Calculated properties

Crystal, Space group, Case, Functional, Remark, Result
bismuth gallium oxide (BiGaO₃), "R3c, #161", electron carriers, r2SCAN+SOC, -, thermoelectric power (TEP) at room temperature with doping of 1e+18 per cubic centimetre -548 μV K⁻¹; thermoelectric power (TEP) at room temperature with doping of 1e+19 per cubic centimetre -351 μV K⁻¹; thermoelectric power (TEP) at room temperature with doping of 1e+20 per cubic centimetre -166 μV K⁻¹; thermoelectric power (TEP) at room temperature with doping of 1e+21 per cubic centimetre -47 μV K⁻¹
BaHfOS₂, "P4/mmm, #123", electron carriers, HSE06+SOC, -, thermoelectric power (TEP) at room temperature with doping of 1e+18 per cubic centimetre -389 μV K⁻¹; thermoelectric power (TEP) at room temperature with doping of 1e+19 per cubic centimetre -200 μV K⁻¹; thermoelectric power (TEP) at room temperature with doping of 1e+20 per cubic centimetre -63 μV K⁻¹
barium yttrium rhodium oxide (Ba₃YRhO₆), "R3̄c, #167", hole-type charge carriers, HSE06+SOC, "The holes are so heavy that they may hop rather than move in bands, which the calculation assumes", thermoelectric power (TEP) at room temperature with doping of 1e+18 per cubic centimetre 728 μV K⁻¹; thermoelectric power (TEP) at room temperature with doping of 1e+19 per cubic centimetre 530 μV K⁻¹; thermoelectric power (TEP) at room temperature with doping of 1e+20 per cubic centimetre 334 μV K⁻¹; thermoelectric power (TEP) at room temperature with doping of 1e+21 per cubic centimetre 148 μV K⁻¹
strontium gallate, "P2₁/c, #14", electron carriers, r2SCAN+SOC, -, thermoelectric power (TEP) at room temperature with doping of 1e+18 per cubic centimetre -366 μV K⁻¹; thermoelectric power (TEP) at room temperature with doping of 1e+19 per cubic centimetre -179 μV K⁻¹; thermoelectric power (TEP) at room temperature with doping of 1e+20 per cubic centimetre -52 μV K⁻¹
B₆CaO₁₈Sr₆Zr, "R3̄, #148", hole-type charge carriers, r2SCAN+SOC, "The holes are so heavy that they may hop rather than move in bands, which the calculation assumes", thermoelectric power (TEP) at room temperature with doping of 1e+18 per cubic centimetre 766 μV K⁻¹; thermoelectric power (TEP) at room temperature with doping of 1e+19 per cubic centimetre 567 μV K⁻¹; thermoelectric power (TEP) at room temperature with doping of 1e+20 per cubic centimetre 368 μV K⁻¹; thermoelectric power (TEP) at room temperature with doping of 1e+21 per cubic centimetre 164 μV K⁻¹
magnesium dimolybdate, "P2₁, #4", hole-type charge carriers, r2SCAN+SOC, "The holes are so heavy that they may hop rather than move in bands, which the calculation assumes", thermoelectric power (TEP) at room temperature with doping of 1e+18 per cubic centimetre 828 μV K⁻¹; thermoelectric power (TEP) at room temperature with doping of 1e+19 per cubic centimetre 630 μV K⁻¹; thermoelectric power (TEP) at room temperature with doping of 1e+20 per cubic centimetre 431 μV K⁻¹; thermoelectric power (TEP) at room temperature with doping of 1e+21 per cubic centimetre 228 μV K⁻¹
GeIn₂S₄, "Pnma, #62", hole-type charge carriers, r2SCAN+SOC, "The undoped crystal's own electrons and holes change the coefficient by 10 μV/K or more up to 10¹⁸ per cm³ at 900 K, and the second set's often at heavier doping and lower temperature too. Those values hang on the gap, and on giving electrons and holes the same relaxation time. r2SCAN usually makes a gap too narrow. HSE06 gives these bands a gap of 1.30 eV", thermoelectric power (TEP) at room temperature with doping of 1e+18 per cubic centimetre 493 μV K⁻¹; thermoelectric power (TEP) at room temperature with doping of 1e+19 per cubic centimetre 299 μV K⁻¹; thermoelectric power (TEP) at room temperature with doping of 1e+20 per cubic centimetre 139 μV K⁻¹; thermoelectric power (TEP) at room temperature with doping of 1e+21 per cubic centimetre 33 μV K⁻¹
indium aluminum selenide (InAlSe₂), "C2/c, #15", hole-type charge carriers, r2SCAN+SOC, "The undoped crystal's own electrons and holes change the coefficient by 10 μV/K or more up to 10¹⁸ per cm³ at 600 K and up to 10¹⁹ at 900 K, and the second set's often at heavier doping and lower temperature too. Those values, of which some even have their sign reversed, hang on the gap, and on giving electrons and holes the same relaxation time. r2SCAN usually makes a gap too narrow. HSE06 gives these bands a gap of 0.56 eV", thermoelectric power (TEP) at room temperature with doping of 1e+18 per cubic centimetre 452 μV K⁻¹; thermoelectric power (TEP) at room temperature with doping of 1e+19 per cubic centimetre 259 μV K⁻¹; thermoelectric power (TEP) at room temperature with doping of 1e+20 per cubic centimetre 98 μV K⁻¹; thermoelectric power (TEP) at room temperature with doping of 1e+21 per cubic centimetre 31 μV K⁻¹
AgZn2GaTe4, I-42m, holes, HSE06+SOC, -, thermoelectric power (TEP) at room temperature with doping of 1e+18 per cubic centimetre 447 μV K⁻¹; thermoelectric power (TEP) at room temperature with doping of 1e+19 per cubic centimetre 257 μV K⁻¹; thermoelectric power (TEP) at room temperature with doping of 1e+20 per cubic centimetre 99 μV K⁻¹; thermoelectric power (TEP) at room temperature with doping of 1e+21 per cubic centimetre 29 μV K⁻¹
lithium gallium silicide (LiGaSi), "F4̄3m, #216", electron carriers, r2SCAN+SOC, "The undoped crystal's own electrons and holes change the coefficient by 10 μV/K or more up to 10¹⁹ per cm³ at 600 K and up to 10²⁰ at 900 K, and the second set's often at heavier doping and lower temperature too. Those values, of which some even have their sign reversed, hang on the gap, and on giving electrons and holes the same relaxation time. r2SCAN usually makes a gap too narrow. HSE06 gives these bands a gap of 0.54 eV", thermoelectric power (TEP) at room temperature with doping of 1e+18 per cubic centimetre -479 μV K⁻¹; thermoelectric power (TEP) at room temperature with doping of 1e+19 per cubic centimetre -290 μV K⁻¹; thermoelectric power (TEP) at room temperature with doping of 1e+20 per cubic centimetre -118 μV K⁻¹; thermoelectric power (TEP) at room temperature with doping of 1e+21 per cubic centimetre -39 μV K⁻¹
CsMnO4, Pnma, holes, r2SCAN+SOC, "The holes are so heavy that they may hop rather than move in bands, which the calculation assumes", thermoelectric power (TEP) at room temperature with doping of 1e+18 per cubic centimetre 814 μV K⁻¹; thermoelectric power (TEP) at room temperature with doping of 1e+19 per cubic centimetre 616 μV K⁻¹; thermoelectric power (TEP) at room temperature with doping of 1e+20 per cubic centimetre 418 μV K⁻¹; thermoelectric power (TEP) at room temperature with doping of 1e+21 per cubic centimetre 224 μV K⁻¹
GeP3, R-3m, holes, HSE06+SOC, -, thermoelectric power (TEP) at room temperature with doping of 1e+18 per cubic centimetre 2 μV K⁻¹; thermoelectric power (TEP) at room temperature with doping of 1e+19 per cubic centimetre 2 μV K⁻¹; thermoelectric power (TEP) at room temperature with doping of 1e+20 per cubic centimetre 2 μV K⁻¹; thermoelectric power (TEP) at room temperature with doping of 1e+21 per cubic centimetre 2 μV K⁻¹
AsFO, "Cc, #9", electron carriers, r2SCAN+SOC, -, thermoelectric power (TEP) at room temperature with doping of 1e+18 per cubic centimetre -539 μV K⁻¹; thermoelectric power (TEP) at room temperature with doping of 1e+19 per cubic centimetre -344 μV K⁻¹; thermoelectric power (TEP) at room temperature with doping of 1e+20 per cubic centimetre -179 μV K⁻¹; thermoelectric power (TEP) at room temperature with doping of 1e+21 per cubic centimetre -89 μV K⁻¹
NaCa2Si3O8(OH), P-1, electrons, HSE06+SOC, -, thermoelectric power (TEP) at room temperature with doping of 1e+18 per cubic centimetre -397 μV K⁻¹; thermoelectric power (TEP) at room temperature with doping of 1e+19 per cubic centimetre -207 μV K⁻¹; thermoelectric power (TEP) at room temperature with doping of 1e+20 per cubic centimetre -65 μV K⁻¹
potassium silver arsenide (K₃Ag₃As₂), "R3̄m, #166", electron carriers, HSE06+SOC, -, thermoelectric power (TEP) at room temperature with doping of 1e+18 per cubic centimetre -387 μV K⁻¹; thermoelectric power (TEP) at room temperature with doping of 1e+19 per cubic centimetre -199 μV K⁻¹; thermoelectric power (TEP) at room temperature with doping of 1e+20 per cubic centimetre -79 μV K⁻¹; thermoelectric power (TEP) at room temperature with doping of 1e+21 per cubic centimetre -37 μV K⁻¹
PdSe₃Si, "C2/m, #12", hole-type charge carriers, r2SCAN+SOC, "The undoped crystal's own electrons and holes change the coefficient by 10 μV/K or more up to 10¹⁸ per cm³ at 900 K, and the second set's often at heavier doping and lower temperature too. Those values hang on the gap, and on giving electrons and holes the same relaxation time. r2SCAN usually makes a gap too narrow", thermoelectric power (TEP) at room temperature with doping of 1e+18 per cubic centimetre 593 μV K⁻¹; thermoelectric power (TEP) at room temperature with doping of 1e+19 per cubic centimetre 396 μV K⁻¹; thermoelectric power (TEP) at room temperature with doping of 1e+20 per cubic centimetre 220 μV K⁻¹; thermoelectric power (TEP) at room temperature with doping of 1e+21 per cubic centimetre 107 μV K⁻¹
manganese aluminum silicide (MnAlSi), "I4mm, #107", electron carriers, r2SCAN+SOC, "The undoped crystal's own electrons and holes change the coefficient by 10 μV/K or more up to 10¹⁸ per cm³ at 600 K and up to 10¹⁹ at 900 K, and the second set's often at heavier doping and lower temperature too. Those values hang on the gap, and on giving electrons and holes the same relaxation time. HSE06 gives these bands a gap of 2.00 eV", thermoelectric power (TEP) at room temperature with doping of 1e+18 per cubic centimetre -697 μV K⁻¹; thermoelectric power (TEP) at room temperature with doping of 1e+19 per cubic centimetre -499 μV K⁻¹; thermoelectric power (TEP) at room temperature with doping of 1e+20 per cubic centimetre -306 μV K⁻¹; thermoelectric power (TEP) at room temperature with doping of 1e+21 per cubic centimetre -135 μV K⁻¹
lanthanum zirconium sulfide (La₂ZrS₅), "Pnma, #62", electron carriers, HSE06+SOC, -, thermoelectric power (TEP) at room temperature with doping of 1e+18 per cubic centimetre -442 μV K⁻¹; thermoelectric power (TEP) at room temperature with doping of 1e+19 per cubic centimetre -248 μV K⁻¹; thermoelectric power (TEP) at room temperature with doping of 1e+20 per cubic centimetre -92 μV K⁻¹; thermoelectric power (TEP) at room temperature with doping of 1e+21 per cubic centimetre -23 μV K⁻¹
barium strontium gold nitride (BaSrAuN), "Cmcm, #63", hole-type charge carriers, r2SCAN+SOC, "The undoped crystal's own electrons and holes change the coefficient by 10 μV/K or more up to 10¹⁹ per cm³ at 300 K, up to 10²⁰ at 600 K and up to 10²¹ at 900 K, and the second set's often at heavier doping and lower temperature too. Those values, of which some even have their sign reversed, hang on the gap, and on giving electrons and holes the same relaxation time. r2SCAN usually makes a gap too narrow", thermoelectric power (TEP) at room temperature with doping of 1e+18 per cubic centimetre 175 μV K⁻¹; thermoelectric power (TEP) at room temperature with doping of 1e+19 per cubic centimetre 332 μV K⁻¹; thermoelectric power (TEP) at room temperature with doping of 1e+20 per cubic centimetre 156 μV K⁻¹; thermoelectric power (TEP) at room temperature with doping of 1e+21 per cubic centimetre 33 μV K⁻¹
silver aluminum fluoride (Ag₂AlF₅), "Immm, #71", electron carriers, HSE06+SOC, -, thermoelectric power (TEP) at room temperature with doping of 1e+18 per cubic centimetre -424 μV K⁻¹; thermoelectric power (TEP) at room temperature with doping of 1e+19 per cubic centimetre -232 μV K⁻¹; thermoelectric power (TEP) at room temperature with doping of 1e+20 per cubic centimetre -79 μV K⁻¹
bismuth selenoiodide, "Pnma, #62", hole-type charge carriers, r2SCAN+SOC, "The undoped crystal's own electrons and holes change the coefficient by 10 μV/K or more up to 10¹⁸ per cm³ at 900 K, and the second set's often at heavier doping and lower temperature too. Those values hang on the gap, and on giving electrons and holes the same relaxation time. r2SCAN usually makes a gap too narrow. HSE06 gives these bands a gap of 1.39 eV", thermoelectric power (TEP) at room temperature with doping of 1e+18 per cubic centimetre 610 μV K⁻¹; thermoelectric power (TEP) at room temperature with doping of 1e+19 per cubic centimetre 412 μV K⁻¹; thermoelectric power (TEP) at room temperature with doping of 1e+20 per cubic centimetre 220 μV K⁻¹; thermoelectric power (TEP) at room temperature with doping of 1e+21 per cubic centimetre 70 μV K⁻¹
strontium magnesium antimonide (Sr₂MgSb₂), "Cmc2₁, #36", hole-type charge carriers, HSE06+SOC, -, thermoelectric power (TEP) at room temperature with doping of 1e+18 per cubic centimetre 447 μV K⁻¹; thermoelectric power (TEP) at room temperature with doping of 1e+19 per cubic centimetre 258 μV K⁻¹; thermoelectric power (TEP) at room temperature with doping of 1e+20 per cubic centimetre 104 μV K⁻¹; thermoelectric power (TEP) at room temperature with doping of 1e+21 per cubic centimetre 24 μV K⁻¹
CaBiGaB2O7, Cmm2, holes, HSE06+SOC, -, thermoelectric power (TEP) at room temperature with doping of 1e+18 per cubic centimetre 646 μV K⁻¹; thermoelectric power (TEP) at room temperature with doping of 1e+19 per cubic centimetre 448 μV K⁻¹; thermoelectric power (TEP) at room temperature with doping of 1e+20 per cubic centimetre 256 μV K⁻¹; thermoelectric power (TEP) at room temperature with doping of 1e+21 per cubic centimetre 100 μV K⁻¹
Ba(SCN)2, C2/c, holes, HSE06+SOC, "The holes are so heavy that they may hop rather than move in bands, which the calculation assumes", thermoelectric power (TEP) at room temperature with doping of 1e+18 per cubic centimetre 733 μV K⁻¹; thermoelectric power (TEP) at room temperature with doping of 1e+19 per cubic centimetre 535 μV K⁻¹; thermoelectric power (TEP) at room temperature with doping of 1e+20 per cubic centimetre 338 μV K⁻¹; thermoelectric power (TEP) at room temperature with doping of 1e+21 per cubic centimetre 152 μV K⁻¹
K5CuSb2, R-3m, holes, r2SCAN+SOC, "The undoped crystal's own electrons and holes change the coefficient by 10 μV/K or more up to 10¹⁸ per cm³ at 900 K, and the second set's often at heavier doping and lower temperature too. Those values hang on the gap, and on giving electrons and holes the same relaxation time. r2SCAN usually makes a gap too narrow. HSE06 gives these bands a gap of 1.34 eV", thermoelectric power (TEP) at room temperature with doping of 1e+18 per cubic centimetre 534 μV K⁻¹; thermoelectric power (TEP) at room temperature with doping of 1e+19 per cubic centimetre 339 μV K⁻¹; thermoelectric power (TEP) at room temperature with doping of 1e+20 per cubic centimetre 170 μV K⁻¹; thermoelectric power (TEP) at room temperature with doping of 1e+21 per cubic centimetre 95 μV K⁻¹
rubidium tin bromide (RbSn₂Br₅), "I4/mcm, #140", electron carriers, HSE06+SOC, -, thermoelectric power (TEP) at room temperature with doping of 1e+18 per cubic centimetre -482 μV K⁻¹; thermoelectric power (TEP) at room temperature with doping of 1e+19 per cubic centimetre -285 μV K⁻¹; thermoelectric power (TEP) at room temperature with doping of 1e+20 per cubic centimetre -98 μV K⁻¹; thermoelectric power (TEP) at room temperature with doping of 1e+21 per cubic centimetre -47 μV K⁻¹
copper tantalum oxide (CuTaO₃), "R3̄, #148", electron carriers, HSE06+SOC, -, thermoelectric power (TEP) at room temperature with doping of 1e+18 per cubic centimetre -758 μV K⁻¹; thermoelectric power (TEP) at room temperature with doping of 1e+19 per cubic centimetre -559 μV K⁻¹; thermoelectric power (TEP) at room temperature with doping of 1e+20 per cubic centimetre -362 μV K⁻¹; thermoelectric power (TEP) at room temperature with doping of 1e+21 per cubic centimetre -169 μV K⁻¹
Y6Ge3S14, P3, holes, HSE06+SOC, "The holes are so heavy that they may hop rather than move in bands, which the calculation assumes", thermoelectric power (TEP) at room temperature with doping of 1e+18 per cubic centimetre 738 μV K⁻¹; thermoelectric power (TEP) at room temperature with doping of 1e+19 per cubic centimetre 539 μV K⁻¹; thermoelectric power (TEP) at room temperature with doping of 1e+20 per cubic centimetre 340 μV K⁻¹; thermoelectric power (TEP) at room temperature with doping of 1e+21 per cubic centimetre 131 μV K⁻¹
β-bismuth(III) oxide, -, electron carriers, r2SCAN+SOC, -, thermoelectric power (TEP) at room temperature with doping of 1e+18 per cubic centimetre -370 μV K⁻¹; thermoelectric power (TEP) at room temperature with doping of 1e+19 per cubic centimetre -181 μV K⁻¹; thermoelectric power (TEP) at room temperature with doping of 1e+20 per cubic centimetre -54 μV K⁻¹
copper(I) azide, "I4₁/amd, #141", hole-type charge carriers, HSE06+SOC, -, thermoelectric power (TEP) at room temperature with doping of 1e+18 per cubic centimetre 524 μV K⁻¹; thermoelectric power (TEP) at room temperature with doping of 1e+19 per cubic centimetre 328 μV K⁻¹; thermoelectric power (TEP) at room temperature with doping of 1e+20 per cubic centimetre 150 μV K⁻¹; thermoelectric power (TEP) at room temperature with doping of 1e+21 per cubic centimetre 47 μV K⁻¹
copper zirconium telluride (Cu₂ZrTe₃), "C2/m, #12", hole-type charge carriers, r2SCAN+SOC, "The undoped crystal's own electrons and holes change the coefficient by 10 μV/K or more up to 10¹⁹ per cm³ at 300 K, up to 10²⁰ at 600 K and up to 10²⁰ at 900 K, and the second set's often at heavier doping and lower temperature too. Those values, of which some even have their sign reversed, hang on the overlap, and on giving electrons and holes the same relaxation time. r2SCAN can close a real gap. HSE06 gives these bands a gap of 0.19 eV", thermoelectric power (TEP) at room temperature with doping of 1e+18 per cubic centimetre -4 μV K⁻¹; thermoelectric power (TEP) at room temperature with doping of 1e+19 per cubic centimetre 9 μV K⁻¹; thermoelectric power (TEP) at room temperature with doping of 1e+20 per cubic centimetre 54 μV K⁻¹; thermoelectric power (TEP) at room temperature with doping of 1e+21 per cubic centimetre 28 μV K⁻¹
As₂Bi₄S₃, "P3̄m1, #164", electron carriers, HSE06+SOC, -, thermoelectric power (TEP) at room temperature with doping of 1e+19 per cubic centimetre -135 μV K⁻¹; thermoelectric power (TEP) at room temperature with doping of 1e+20 per cubic centimetre -65 μV K⁻¹